First-principles data

tetragonal CeF8Hg2 in No. 121
functional: DFT-r2SCAN
Vzz at the Ce nucleus: 5.83 ×10²¹ V/m²
EFG asymmetry parameter η at the Ce site: 0.00

monoclinic Bi2O10Te2W in No. 15, nitrogen at the oxygen position, 8f position, fractional coordinates 0.22, -0.0, 0.45, synthesis conditions most favouring the defect
functional: r²SCAN+rVV10 with HSE06 band edges
formation energy ΔEf with the Fermi level at the center of the bandgap: 3.09 eV

arsenopyrite-type P2Rh in No. 14, carbon at the phosphorus position, 4e (0.17, 0.12, 0.81), under optimal growth conditions for forming this defect
functional: r²SCAN with HSE06 band edges
formation energy (charge 0, Fermi level at VBM): 3.35 eV
formation energy (charge -1, Fermi level at VBM): 3.35 eV

tetragonal BaMoO4, lanthanum at the barium position
functional: r²SCAN with HSE06 band edges
remark: further charges may be stable
zero-phonon line for hole capture in charge state 0: 4.24 eV
lattice reorganization energy λ (h⁺ capture, initial q = 0): 1.07 eV
average phonon energy for hole capture in charge state 0: 77 meV
Huang–Rhys factor (lower bound) for hole capture in the 0 charge state: 13.9
classical barrier for nonradiative hole capture in charge state 0: 2.34 eV
vertical emission energy for radiative hole capture by the 0 state: 3.17 eV

ST12 Si
functional: GFN1-xTB (tight binding)
calculated band gap: 0.74 eV
experiment: Si (diamond-type): band gap 1.1 eV (indirect)

tetragonal CrGa2Mo5 in No. 115
functional: DFT-r2SCAN
ΔHf: -0.11 eV/atom

trigonal AgCl8Co2Rb3 in No. 164
functional: r²SCAN+U+rVV10
conduction-band effective mass: 9.40 m_0

NaLiAl2Te4 in I-4
functional: DFT-PBEsol
single-crystal elastic constant C13: 23.97 GPa
single-crystal elastic constant C33: 25.59 GPa
single-crystal elastic constant C44: 13.33 GPa
Hill-averaged Poisson ratio: 0.361
polycrystalline P-wave velocity: 3.090 km/s
transverse sound velocity vt of the polycrystalline aggregate: 1.439 km/s